First-principles data

Q: What does r2SCAN give for Zn6CuTi2 (Cmmm)?
A: The plasma frequency is 2.99 eV, the rms Fermi velocity is 3.16 ×10⁵ m/s, the resistivity times mean free path is 19.9 ×10⁻¹⁶ Ω m², the lowest plasma frequency is 2.90 eV, the highest plasma frequency is 3.08 eV and the resistivity times mean free path along best axis is 18.8 ×10⁻¹⁶ Ω m².

Q: What does r2SCAN give for Cu9Mg2Ca (R-3m)?
A: The electrons per atom (filled shells, Cu 3d) is 9.8 and the band centre from the Fermi level (filled shells, Cu 3d) is -3.17 eV.